Computed values

We ran HSE06 on SrPtV2O8 (P-3m1) and found that its calculated minimum direct band gap is 3.58 eV, its calculated band gap in the presence of spin-orbit coupling is 3.38 eV and its calculated direct gap Eg,dir with spin-orbit coupling included is 3.51 eV.